Computed values

| formula | space group | case | method | result |
|---|---|---|---|---|
| hexagonal lanthana | - | O_i–Zr_La center | PBE0 | ε(+/2+) − Ev 0.92 eV; ε(-/+) − Ev 2.31 eV |
| V2WO8 | Cm | valence-band holes | r2SCAN + SOC | max. power factor/τ (T = 300 K) 11 ×10¹⁰ W/(m K² s); max. power factor/τ (T = 600 K) 28 ×10¹⁰ W/(m K² s); max. power factor/τ (T = 900 K) 42 ×10¹⁰ W/(m K² s) |
| MgFe2RuC | P4/mmm | - | r2SCAN | C_abs/V of a small sphere in water (400–700 nm) 14 μm²/μm³; C_abs/V of a small sphere in water (700–1350 nm) 6.0 μm²/μm³ |
| Cd4TeSe3 | P-43m | - | B3LYP | theoretical smallest valence-to-conduction band separation at the same k-point 1.44 eV; bandgap calculated with spin–orbit coupling (SOC) 1.24 eV; density 5.29 g cm⁻³; E_hull (compound itself excluded from the hull) 12 meV atom⁻¹ |